{"compound": "Ta3NbS6", "space_group": "P6322", "method": "r²SCAN", "formation energy [eV per atom]": -1.28}
{"compound": "dolomite-type B2MgO6Sn", "system": "magnesium-site holmium, in the growth regime where the defect forms most readily", "method": "r2SCAN with HSE06 band edges", "formation energy E_f of the defect with charge +1 for a Fermi level at the top of the valence band [eV]": -2.70, "formation energy E_f of the defect with charge -1 for a Fermi level at the top of the valence band [eV]": 7.68}
{"compound": "rhombohedral NaO12Ti2V3", "space_group": "R-3c, rhombohedral", "method": "r²SCAN", "formation energy [eV per atom]": -2.79}
{"compound": "cubic Ba4Cu3O9Ti", "space_group": "Pm-3n, cubic", "method": "r2SCAN+U", "average QTAIM charge of Ba [e]": 1.53, "average QTAIM charge of Cu [e]": 1.01, "average QTAIM charge of Ti [e]": 2.33, "average QTAIM charge of O [e]": -1.28}
{"compound": "BaZrN2", "space_group": "P4/nmm", "system": "holes", "method": "HSE06 + spin-orbit coupling", "max. power factor/τ (T = 300 K) [×10¹⁰ W/(m K² s)]": 25, "max. power factor/τ (T = 600 K) [×10¹⁰ W/(m K² s)]": 65, "max. power factor/τ (T = 900 K) [×10¹⁰ W/(m K² s)]": 100}
{"compound": "TiTe2(0001) grown on Ga2AsP(100) [zincblende (110)]", "method": "r2SCAN+rVV10", "minimum interfacial distance [Å]": 3.25, "dipole-induced potential shift at the interface [eV]": 0.04}
{"compound": "orthorhombic Ag3AuPd4Pt", "space_group": "Imm2, orthorhombic", "method": "EAM (force field)", "V/N [A^3/atom]": 15.6}
{"compound": "monoclinic O2S2SnSr2", "space_group": "C2/m, monoclinic", "system": "300 K", "method": "r²SCAN", "force from third-order IFCs as % of that from second-order IFCs at classical thermal displacements": 17, "4ph percentage of the scattering rate of heat-carrying modes": 7, "percentage of lattice thermal conductivity from wave-like tunnelling": 4}
{"compound": "elpasolite F6K2NaSc", "method": "r²SCAN", "principal EFG component Vzz at the K site [×10²¹ V/m²]": 0.00, "principal EFG component Vzz at the Na site [×10²¹ V/m²]": 0.00, "principal EFG component Vzz at the Sc site [×10²¹ V/m²]": 0.00, "principal EFG component Vzz at the F site [×10²¹ V/m²]": 1.40, "asymmetry parameter of the electric field gradient at F": 0.00}
{"compound": "orthorhombic Ca2PbSe3", "space_group": "Immm, orthorhombic", "method": "r2SCAN+rVV10", "nearest-neighbour Ca–Se distance [Å]": 2.95, "nearest-neighbour Pb–Se distance [Å]": 3.00}
{"compound": "tetragonal tetratantalum hafnium pentacarbide (HfTa4C5)", "space_group": "I4/m, tetragonal", "system": "(001) slab, 6.7 Å thick film", "method": "HSE", "remark": "doubtful", "mean density of states in a window of roughly ±0.2 eV centred on EF [states/eV per atom]": 0.212}
{"compound": "SrSn(010) grown on WSe2(0001)", "method": "r2SCAN+rVV10", "minimum interfacial distance [Å]": 3.15, "dipole-induced potential shift at the interface [eV]": -2.09}
{"compound": "monoclinic Al3FeO8Sr2", "space_group": "P21, monoclinic", "method": "r2SCAN+U", "theoretical band gap [eV]": 3.63}
{"compound": "C34H35N3O2", "space_group": "P1", "method": "r2SCAN+rVV10", "hole effective mass along the a axis [m_0]": 3.7, "hole mass along the b-axis [m_0]": 24}
{"compound": "tetragonal AuCuPt", "space_group": "I4mm, tetragonal", "method": "r²SCAN", "modulus of elasticity in shear [GPa]": 48.1, "Young modulus [GPa]": 133, "Poisson's ratio ν": 0.38, "density ρ [g/cm³]": 17.1, "K [GPa]": 192, "universal anisotropy factor AU": 1.4}
{"compound": "SrAu2S2", "space_group": "I41/amd", "system": "interstitial H, in the growth that favours it most", "method": "r2SCAN+rVV10 with HSE06 band edges", "formation energy E_f of the defect with charge +1 for a Fermi level at the top of the valence band [eV]": 0.43, "formation energy E_f of the defect with charge -1 for a Fermi level at the top of the valence band [eV]": 3.62}